Computed values

Formula & Space group & System & Method & Remark & Result & experiment \\
\hline
YTiPt6 & P4/mmm & - & r²SCAN & - & highest phonon energy 30 meV & - \\
Rh₄SiP & R3̄m & point defect Cl_{P}, 1/4 substitution & HSE & - & substitution energy 4.89 eV & - \\
Mg₆CuSi & Amm2 & - & r²SCAN & - & field gradient Vzz (Cu) 1.06 ×10²¹ V/m²; field gradient's asymmetry (Cu) 0.10; quadrupole coupling size (Cu) 5.63 MHz; highest NQR line (Cu) 2.82 MHz; field gradient Vzz (Si) -2.80 ×10²¹ V/m²; field gradient's asymmetry (Si) 0.78 & - \\
Cu6CoO8 & Fm-3m & - & r2SCAN+U & - & field gradient Vzz (Cu) -2.40 ×10²¹ V/m²; field gradient's asymmetry (Cu) 0.52; quadrupole coupling size (Cu) 12.8 MHz; highest NQR line (Cu) 6.67 MHz; field gradient Vzz (Co) 0.00 ×10²¹ V/m²; field gradient Vzz (O) -9.30 ×10²¹ V/m² & - \\
Al₂TiO₅ & Cmc2₁ & 300 K & r²SCAN & - & lattice thermal conductivity 6.6 W/(m K); isotopically pure lattice thermal conductivity 6.6 W/(m K); lattice thermal conductivity in 100 nm grains 3.9 W/(m K); lattice thermal diffusivity 2.4 mm²/s; isochoric heat capacity 2.76 MJ/(m³ K); heat capacity weighted anharmonic linewidth percent of frequency 5.2 & Al2TiO5 (tialite, Cmcm): thermal conductivity 2 W/(m K) (ceramic, sintered at 1500 C, density only 2.9-3.0 g/cm3) \\
CsLaNiBr₆ & P312 & - & r2SCAN+U+rVV10 & - & site moments (Ni) 1.66 μB; site moments (Br) 0.04 μB & - \\
WFe₂Ni₂ & C2/m & - & r²SCAN & - & colour CIELAB (L*) 80; colour CIELAB (a*) 2; colour CIELAB (b*) 0.00; colour CIELAB (C*) 2 & - \\
MoN & P6₃/mmc & isolated S impurity & r²SCAN & it replaces N & heat of solution at saturation 2.49 eV; change of volume 8.9 Å³ per solute atom & - \\
TaNbPt2 & C2/m & +2.4% biaxial strain in the (001) plane & vdW-DF2 & - & density of states within about 0.2 eV of the Fermi level 1.047 states/eV per atom; energy relative to the unstrained cell 21.11 meV/atom; mean in-plane stress, positive in tension 7.280 GPa & - \\
Ti₄V₂Si₃C₃ & C2/c & - & r²SCAN & - & reflectance (450 nm) 46 %; reflectance (550 nm) 46 %; reflectance (633 nm) 46 %; reflectance (650 nm) 46 % & - \\
Mg6Ni16Si7 & Fm-3m & - & r²SCAN & - & reflectance (450 nm) 50 %; reflectance (550 nm) 59 %; reflectance (633 nm) 64 %; reflectance (650 nm) 65 % & - \\
LaMo₅O₈ & P2₁/c & - & GGA-PBEsol & - & volume 11.3 Å³/atom & - \\